Q: What does GGA-PBE give for the (100) facet of D022 Ni3Nb (5.5 Å film)?
A: The calculated band gap is 0.00 eV.

Task: estimate the r²SCAN+rVV10 result for tetragonal Pb2InI5 (I4/mcm).
Answer: density-of-states mass of the electrons 1.00 mₑ, electron mass in the lightest direction 0.31 mₑ, electron mass in the heaviest direction 35.3 mₑ, electrons' distance to the next band at their edge 0.61 eV, density-of-states mass of the holes 1.19 mₑ and hole mass in the lightest direction 0.78 mₑ